crystal; space group; method; remark; result
SrAlO3; Pm-3m; PBEsol; -; "unit cell volume 54.36 Å³; number of formula units Z 1"
C15 Laves phase TaV2; -; PW91; -; unit cell volume (24 atoms) 363.8 Å³
In4SiO8; C2/m; r²SCAN; -; "unit cell volume 337.0 Å³; number of formula units Z 2"
ordered HgS0.75Te0.25; Pmn21; PET-OMat-S (machine-learned potential); -; "unit cell volume (16 atoms) 468.3 Å³; volume per atom 29.27 Å³"
CsSbSe2; P-3m1; r²SCAN; -; "unit cell volume 1094 Å³; number of formula units Z 6"
Na2HfVO4; P4/mmm; PBEsol; -; "unit cell volume 81.96 Å³; number of atoms in the cell 8"
La2OSe2; Cmcm; LDA; -; unit cell volume (Z = 4) 467.1 Å³
ordered Ta4Se0.5S0.5; C2/m; r²SCAN; -; unit cell volume (40 atoms) 725.6 Å³
hexagonal TaB2; -; PET-MAD-S 1.6 (machine-learned potential); -; unit cell volume (3 atoms) 27.36 Å³
CsHgAs3O6; R3; r²SCAN; doubtful; "unit cell volume (hexagonal axes) 662.5 Å³; number of atoms in the cell 33"
ZnHgSeTe; R3m; PBE; -; "unit cell volume (hexagonal axes, 12 atoms) 359.9 Å³; volume per atom 29.99 Å³"
Ba4Ga4SnSe12; P-421c; vdW-DF2; -; "unit cell volume 1360 Å³; number of atoms in the cell 42"
NbSiC2; P63mc; SevenNet-0 (machine-learned potential); doubtful: it relaxed to a cell whose proportions differ from the given one's by over 8%; "unit cell volume 96.54 Å³; number of atoms in the cell 8; volume per atom 12.07 Å³"
antifluorite Rb2S; Fm-3m; revPBE; -; "unit cell volume 508.3 Å³; number of atoms in the cell 12"
S; P42/mnm; LDA; -; "unit cell volume 81.42 Å³; number of atoms in the cell 4"
B2 RhAl; Pm-3m; MACE-MPA-0 (machine-learned potential); -; "unit cell volume 27.03 Å³; number of atoms in the cell 2"
Ti3GeC2 MAX phase; -; RPBE; -; "unit cell volume (Z = 2) 151.7 Å³; volume per atom 12.64 Å³"
Sc3Fe2CoGe3; Pnma; r²SCAN; -; unit cell volume (36 atoms) 581.0 Å³
YRu3Si2; P6/mmm; PBEsol; -; "unit cell volume (Z = 1) 94.52 Å³; volume per atom 15.75 Å³"
MgSn2I6; C2/m; r2SCAN+rVV10; -; "unit cell volume 703.7 Å³; number of formula units Z 2"
Hg3CdTe4; Pc; Stillinger-Weber (force field); -; "unit cell volume 540.3 Å³; number of atoms in the cell 16"
Sc2NbZn; P4/mmm; N12; -; "unit cell volume 76.27 Å³; number of atoms in the cell 4; volume per atom 19.07 Å³"
Ag2Bi2S3Se; C2; PBEsol; -; "unit cell volume 357.9 Å³; number of formula units Z 2; volume per atom 22.37 Å³"
Li2BiNbO6; R3; PBE; -; unit cell volume (hexagonal axes, 30 atoms) 346.6 Å³